We ran BEEF-vdW on a neutral vacant Pd site (Va(Pd)) (site 3 of 3) in tetragonal Pd₄Sr₂GeAs₃ (#115) (30-atom supercell, referenced to the pure elements) (remark: doubtful: it includes the strain energy of another functional's geometry) and found that its energy of formation is 1.06 eV. We ran DFT (r2SCAN) on Ac2Al2Ge (Cmcm) and found that its ρλ along the worst axis is 194 ×10⁻¹⁶ Ω m².